First-principles data

| Formula | Functional | Remark | Result |
|---|---|---|---|
| CaNb₂O₄(100) [Pbcm]/PbS(100) [Fm3̄m] | r²SCAN+rVV10 | - | shortest interatomic distance across the interface 2.52 Å; interface dipole 0.08 eV |
| Rh₂Sn/Ge(111) stack | r²SCAN with HSE06 band edges | this method failed its lab check | n-SBH 0.66 eV; p-SBH -0.01 eV |